HSE06+D3 run on cubic BAs (space group F4̄3m) finished: top Γ-point phonon frequency ν_max with the long-range dipole-dipole (LO-TO) correction = 744 cm⁻¹, LO phonon frequency at Γ = 744 cm⁻¹; vs experiment: zone-centre LO phonon = 714 cm⁻¹ (zinc blende, Raman scattering)
r2SCAN+D4 run on Ag2MoO4 (space group Fd-3m) finished: top Γ-point phonon frequency ν_max with the long-range dipole-dipole (LO-TO) correction = 869 cm⁻¹
PBEsol run on S1 Si1 Zr1 (space group P4/nmm) (remark: the same as without the splitting, since it is a metal in PBEsol) finished: top Γ-point phonon frequency ν_max with the long-range dipole-dipole (LO-TO) correction = 363 cm⁻¹
RPBE run on ceria (CeO2) (space group Fm-3m) finished: top Γ-point phonon frequency ν_max with the long-range dipole-dipole (LO-TO) correction = 494 cm⁻¹, LO phonon frequency at Γ = 494 cm⁻¹; vs experiment: zone-centre LO phonon = 597 cm⁻¹ (fluorite)
r2SCAN+D4 run on hcp Zn (space group P63/mmc) (remark: the same as without the splitting, since it has no polar mode) finished: top Γ-point phonon frequency ν_max with the long-range dipole-dipole (LO-TO) correction = 161 cm⁻¹